Computed values

Within r²SCAN+rVV10, TlOsHCl₆ (space group Cm, #8) is found to have a mean Bader charge (Tl) of 0.80 e, a mean Bader charge (Os) of 1.51 e, a mean Bader charge (H) of 0.42 e and a mean Bader charge (Cl) of -0.45 e.
Within optB88-vdW, TiRhCuSn (space group F4̄3m, #216) is found to have a lowest optical phonon at the zone centre (negative if imaginary) of 118.1 cm⁻¹.
Holes in TiMo₂Se₄S₂ (space group P3m1, #156) was studied in HSE06+SOC, where its Seebeck coefficient at 300 K (doping 1e+18 per cm³) equals -18 μV/K, its Seebeck coefficient at 300 K (doping 1e+20 per cm³) equals 90 μV/K and its Seebeck coefficient at 300 K (doping 1e+21 per cm³) equals 33 μV/K.
Within r2SCAN, Zn₃Ga₂Al₂ (space group P1̄, #2) is found to have an elastic constant (C24) of -0.3 GPa, an elastic constant (C25) of 0.5 GPa, an elastic constant (C26) of 13.6 GPa, an elastic constant (C34) of 0.3 GPa, an elastic constant (C35) of 0.3 GPa and an elastic constant (C36) of 11.4 GPa.
Within r2SCAN, CoRh₂ (space group P3̄m1, #164) is found to have a plasma frequency of 5.96 eV, a rms Fermi velocity of 4.10 ×10⁵ m/s, a resistivity times mean free path of 6.53 ×10⁻¹⁶ Ω m², a lowest plasma frequency of 3.12 eV, a highest plasma frequency of 6.95 eV and a resistivity times mean free path along best axis of 4.94 ×10⁻¹⁶ Ω m².
Within r2SCAN, CaSc3Ru2 (space group P4/mmm) is found to have a nearest neighbours (Sc–Ru) of 2.70 Å and a nearest neighbours (Ca–Ca) of 3.26 Å.
La(SeO₃)F (space group P1̄, #2) was studied in r2SCAN, where its highest phonon frequency equals 877 cm-1, its highest longitudinal phonon frequency at gamma equals 877 cm-1, its mean phonon frequency equals 298 cm-1, its Debye temperature of the mean phonon frequency equals 571 K, its widest phonon gap equals 134 cm-1 and its zero point energy equals 55.4 meV/atom.
RuCuTi₂ (space group Fm3̄m, #225) was studied in r2SCAN, where its formation energy equals -0.41 eV per atom.
TaBiO₅ (space group C2/c, #15) was studied in PET-OMat-S (machine-learned potential), where its lowest optical phonon at the zone centre (negative if imaginary) equals 26.06 cm⁻¹.
Cr5Co (space group Cmmm) was studied in PET-OMat-S (machine-learned potential), where its volume equals 11.5 Å³ per atom.
SrCa₂Ni (space group Cmcm, #63) was studied in r²SCAN+rVV10, where its formation energy equals 0.04 eV per atom.
Within HSE06, a silicon–nitrogen divacancy in β-Si₃N₄ is found to have a transition level above valence band (-1/-3) of 2.40 eV and a transition level below conduction band (-1/-3) of 3.37 eV.
Within r2SCAN, Sc₂CuSi (space group Amm2, #38) is found to have a reflectance (450 nm) of 42 %, a reflectance (550 nm) of 52 %, a reflectance (633 nm) of 53 % and a reflectance (650 nm) of 51 %.
CaHoTl₂ (100) (space group P4/mmm, #123) was studied in RPBE, where its adsorption energy of N by RPBE equals -1.17 eV.
Within HSE06, the complex formed by P-site S and P-site O in zincblende InP (space group F4̄3m, #216) (remark: the host may rearrange around O_P–S_P(0)) is found to have a binding energy (positive if they attract) (Fermi level at the conduction band's bottom) of 0.52 eV and a binding energy (positive if they attract) (between neutral defects) of 0.52 eV.
Within r²SCAN+rVV10, Y₂Zr₃Si₄ (100) (space group P2₁/c, #14) is found to have a work function of 4.60 eV.